Task: estimate the r2SCAN meta-GGA result for the (0001) surface of La5Pb3 (space group P63/mcm) (ending in 2 La over La3Pb3 and, on the other side, ending in La3Pb3 over 2 La).
Answer: average surface energy of the two slab faces 0.74 J/m2 and mean tensile surface stress τ (in-plane average) 0.4 N/m

Q: What does r²SCAN+rVV10 give for a CaAgP(10-10) (P-62m)/SnF4(001) (I4/mmm) stack?
A: The ideal work of separation is 1.58 J/m2, the shortest interatomic distance across the interface is 2.16 Å and the interfacial dipole shift is -4.45 eV.